Computed values

According to DD-RSH-CAM, interstitial H in calcium gallium phosphide (Ca3Ga2P4) in C2/c has a (1+/1-) CTL above the VBM of 0.64 eV and a (1+/1-) CTL below the CBM of 1.19 eV.

At the r²SCAN level, BeCN2 in I-42d shows a centroid of the Be-projected phonon DOS of 579 cm-1, a centroid of the C-projected phonon DOS of 902 cm-1 and a centroid of the N-projected phonon DOS of 653 cm-1.

At the r²SCAN level, zirconium titanium arsenide (ZrTi3As2) in I4mm shows a V/N of 16.9 Å^3/atom.

According to r2SCAN+rVV10, BiTeAt in P3m1 has a hull distance of 0.0 meV per atom, a density of 7.68 g/cm3 and a ΔEf with SOC of -0.233 eV/atom.

At the HSE level, cesium cadmium sulfide (Cs6CdS4) in P63mc shows a calculated E_gap of 2.80 eV.

At the r2SCAN+U level, titanium tin oxide (TiSnO4) in Cmmm shows a V/N of 11.3 Å^3/atom.

At the r2SCAN+U level, MgMo2O2(PO4)2 in P-1 shows an average Bader volume of Mg of 4.6 Å^3, an average Bader volume of Mo of 11.2 Å^3, an average Bader volume of P of 2.8 Å^3 and an average Bader volume of O of 14.7 Å^3.

According to r2SCAN+rVV10, C28H18N4O4S4 in P-1 has a hull distance of 369 meV per atom, a cohesive energy per atom of 5.14 eV/atom and a density of 1.62 g/cm3.

According to HSE12, HfTiN2O in I4mm (under biaxial strain of -1.6% in the (110) plane) has a calculated E_gap of 2.34 eV.

According to r2SCAN with spin–orbit coupling, electron carriers in holmium oxide chloride (HoOCl) in P4/nmm has a Seebeck coefficient α for a doping density of 1e+18/cm³ at 300 K of -515 uV/K, a Seebeck coefficient α for a doping density of 1e+19/cm³ at 300 K of -318 uV/K, a Seebeck coefficient α for a doping density of 1e+20/cm³ at 300 K of -139 uV/K and a Seebeck coefficient α for a doping density of 1e+21/cm³ at 300 K of -61 uV/K.

According to r2SCAN with spin–orbit coupling, tantalum(IV) chloride (TaCl4) in C2/m (remark: The undoped crystal's own electrons and holes change the coefficient by 10 μV/K or more up to 10¹⁹ per cm³ at 900 K, and the second set's often at heavier doping and lower temperature too. Those values, of which some even have their sign reversed, hang on the gap, and on giving electrons and holes the same relaxation time. r2SCAN usually makes a gap too narrow. HSE06 gives these bands a gap of 2.09 eV; The holes are so heavy that they may hop rather than move in bands, which the calculation assumes) has a relaxation-time-normalized electrical conductivity of the undoped crystal at 900 K of 0.0023 ×10¹⁸ per Ω m s.

At the r²SCAN level, the Ni-Zn compound Ni2Zn11 in I-43m shows a bulk elastic modulus of 118 GPa.

At the r²SCAN level, Si on B's site next to a vacancy of B in BN in F-43m shows a binding energy Eb for (Si_B–V_B)^1+ formed from Si_B^1+ + V_B^0 (positive means attraction) of 0.30 eV, a binding energy Eb for (Si_B–V_B)^0 formed from Si_B^1+ + V_B^1- (positive means attraction) of 1.37 eV and a binding energy Eb for (Si_B–V_B)^1- formed from Si_B^1+ + V_B^2- (positive means attraction) of 2.08 eV.

At the r²SCAN level, zirconium manganese phosphide (Zr6MnP2) in P-62m shows a zz component of the Mn electric-field-gradient tensor in its principal axis system of 2.49 ×10²¹ V/m², an EFG asymmetry (Mn) of 0.02, a Mn quadrupolar coupling magnitude of 19.9 MHz, a highest zero-field quadrupole resonance frequency of the Mn nuclei of 5.96 MHz, a zz component of the P electric-field-gradient tensor in its principal axis system of 0.30 ×10²¹ V/m² and an EFG asymmetry (P) of 0.07.

According to r2SCAN+rVV10 with HSE06 band edges, antisite S on the W sublattice in tungsten molybdenum sulfide (WMoS4) in Amm2 (growth conditions most conducive to defect formation) has a formation energy (charge +1, Fermi level at VBM) of 3.54 eV, a formation energy (charge 0, Fermi level at VBM) of 3.43 eV, a formation energy (charge -1, Fermi level at VBM) of 4.14 eV, a formation energy (charge -2, Fermi level at VBM) of 5.44 eV and a formation energy (charge -3, Fermi level at VBM) of 7.48 eV.

According to HSE, potassium thallium sulfide (KTlS2) in P-6m2 (constrained to the RbTlS2 lattice) has a mean nearest-neighbour (NN) spacing of 2.710 Å and a mean bond length between the K site and its 6 nearest neighbours of 3.494 Å.

According to r2SCAN+rVV10, GaSe2 in C2/m has a bulk elastic modulus of 38 GPa.

According to r²SCAN, yttrium platinum silicide (Y2Pt2Si) in C2/c has a zz component of the Y electric-field-gradient tensor in its principal axis system of 5.41 ×10²¹ V/m², an EFG asymmetry (Y) of 0.93, a zz component of the Si electric-field-gradient tensor in its principal axis system of 0.79 ×10²¹ V/m² and an EFG asymmetry (Si) of 0.46.

According to r2SCAN+rVV10, rubidium copper mercury chloride (RbCuHgCl4) in P21/m has a hull distance of 40 meV per atom, a cohesive energy per atom of 2.77 eV/atom, a density of 4.64 g/cm3 and a ΔEf with SOC of -1.204 eV/atom.

At the GGA-PBEsol level, Th2N in R-3m shows a shear modulus of 37 GPa and a modulus of elasticity of 93 GPa.

At the r²SCAN level, Sc4Rh2PdZn in R-3m shows an ε2^inter(0.5 eV) of 101, an ε2^inter(0.75 eV) of 43, an ε2^inter(1 eV) of 21, an ε2^inter(1.25 eV) of 11, an ε2^inter(1.5 eV) of 9.0 and an ε2^inter(2 eV) of 9.2.

According to r²SCAN, the La-Cu-Al compound La5Cu2Al in I4/mcm has a zz component of the Cu electric-field-gradient tensor in its principal axis system of -4.25 ×10²¹ V/m², an EFG asymmetry (Cu) of 0.31, a Cu quadrupolar coupling magnitude of 22.6 MHz, a highest zero-field quadrupole resonance frequency of the Cu nuclei of 11.5 MHz, a zz component of the Al electric-field-gradient tensor in its principal axis system of -0.22 ×10²¹ V/m² and an EFG asymmetry (Al) of 0.00.

At the r²SCAN level, TiMo3 in P21/m shows a Ti 3d PDOS per atom integrated over occupied states of 2.8, a Ti 3d-band center vs. EF (occupied states) of -1.65 eV, a Mo 4d PDOS per atom integrated over occupied states of 5.3 and a Mo 4d-band center vs. EF (occupied states) of -2.30 eV.

At the r²SCAN level, silver palladium fluoride (AgPdF4) in C2/m shows a ratio of bulk to shear moduli (K/G) of 5.61, a longitudinal sound velocity vL of 3.95 km/s, a transverse sound velocity of 1.50 km/s, a vm of 1.70 km/s, a T_Debye of 207 K and a theoretical minimum κL of 0.64 W/m-K.

According to r2SCAN+rVV10, LaY2Sb3 in Immm has a density of states at the Fermi level of 0.10 per eV per atom.

According to r2SCAN+U, zinc cobalt fluoride (ZnCoF6) in R-3 (at a temperature of 300 K) has a median MFP of heat-carrying phonons of 20 nm, a median speed of heat-carrying phonons of 3.2 km/s and a median phonon lifetime (heat-carrying modes) of 6.8 ps.

According to r2SCAN with spin–orbit coupling, strontium lanthanum silver sulfide (SrLaAgS3) in Pnma has a VB spin splitting of 0.00 meV, a valence-band spin-splitting coefficient α of 0.00 eV Å, a CB spin splitting of 0.00 meV and a spin-splitting coefficient αCB of 0.00 eV Å.

According to SCAN0, tin mercury sulfide (SnHgS2) in R-3m has a V/N of 26.4 Å^3/atom.

At the r²SCAN level, hafnium titanium carbide (Hf2TiC3) in P-3m1 shows a bulk elastic modulus of 247 GPa.

At the SCAN level, chromium(III) oxide chloride (CrOCl) in Pmmn shows a spin contribution to the Cr magnetic moment of 2.42 μ_B.

According to r²SCAN, a (001)-oriented surface of InAsTe3 in P21/c has a specific surface energy of 0.09 J/m².

According to HSE06 with spin–orbit coupling, valence-band holes in magnesium cadmium telluride (MgCd3Te4) in P-43m has a max. power factor/τ (T = 300 K) of 6.4 ×10¹⁰ W/(m K² s), a max. power factor/τ (T = 600 K) of 18 ×10¹⁰ W/(m K² s) and a max. power factor/τ (T = 900 K) of 34 ×10¹⁰ W/(m K² s).